Computed values

Ag6LaBa2 (space group P6/mmm, #191) by r²SCAN => energy above hull 35 meV/atom, cohesive energy 3.06 eV/atom, states at Fermi level 0.67 per eV per atom, unenhanced Sommerfeld coefficient 14.13 mJ/(mol K²), density 7.04 g/cm³
Be3SiO5 (space group P21, #4) by a learned potential, quasi-harmonic to first order, at constant pressure, without any electrons' part, on a structure that the potential relaxed and DFT didn't => heat capacity at constant pressure at 300 K by a learned potential 120.6 J/(mol K)
AuAl with 4 of 12 Au atoms replaced by Cu by r²SCAN (remark: it fails the test of stability) => volume change on forming from the elements 1.38 %, heat of formation -0.3124 eV/atom, energy above competing phases 0.0735 eV/atom
NiSiP2 (space group P-4m2) by r²SCAN => energy above hull 56 meV/atom, cohesive energy 4.34 eV/atom, states at Fermi level 0.40 per eV per atom, unenhanced Sommerfeld coefficient 3.72 mJ/(mol K²), density 3.70 g/cm³